When rhombohedral Sr₃Sb₂O₈ (space group No. 166) (-2% biaxial strain parallel to (0001)) is calculated with GW (G0W0@r2SCAN), the theoretical direct band gap is 5.092 eV. We ran HSE06 hybrid DFT on In4BP5 (space group R3m) (on the lattice of Ga4BP5) (remark: doubtful) and found that its theoretical direct band gap is 0.527 eV. We ran r2SCAN+D3(BJ) on triclinic C₁₀H₁₀Cl₂HgN₆O₂ (space group No. 2) and found that its theoretical direct band gap is 2.648 eV. When B5P2AsBi2 (space group C2) (at 10 GPa) is calculated with LC-ωPBE, the theoretical direct band gap is 6.332 eV. When alpha-PbO₂ (uniaxial strain ∥ [100]: +1%, transverse dimensions constant) is calculated with HSE12+SOC, the theoretical direct band gap is 0.769 eV, the energy difference ΔE with respect to the unstrained lattice is 0.893 meV per atom and the uniaxial stress (tension positive) is 2.142 GPa. We ran HSE06 hybrid DFT on cubic NaAg₂AlF₆ (space group No. 225) (under an applied pressure of 4.5 GPa) and found that its theoretical direct band gap is 4.801 eV and its hole conductivity effective mass (directional harmonic mean) is 3.209 m_e. We ran DFT-LDA on rhombohedral CdHgMg₅S₇ (space group No. 160) and found that its theoretical direct band gap is 1.184 eV. When tetragonal GeSi₂ (space group No. 119) (under uniaxial strain of -2.4% in the [001] direction) is calculated with GLLB-SC, the theoretical direct band gap is 0.553 eV. We ran r2SCAN+D3(BJ)-ATM+SOC on orthorhombic BaYCuSe₃ (space group No. 63) and found that its theoretical direct band gap is 1.433 eV. We ran r2SCAN meta-GGA on rhombohedral ordered ZnS₀.₆Se₀.₄ (space group No. 160) (uniaxial strain ∥ [0001]: -2.25%, transverse dimensions constant) and found that its theoretical direct band gap is 2.183 eV. When monoclinic Mg₂CdSn₃O₆ (space group No. 8) is calculated with revTPSS, the theoretical direct band gap is 1.724 eV. Experimentally, bulk CuInS2 (I-42d) has a band gap of 1.53 eV (bulk). When the (11-20) surface of CuInS2 (space group R3m) (5.8 Å film) is calculated with GW (G0W0@r2SCAN), the theoretical direct band gap is 1.354 eV. When rhombohedral Ca₄PdS₆ (space group No. 167) is calculated with HSE06@PBE, the theoretical direct band gap is 1.333 eV.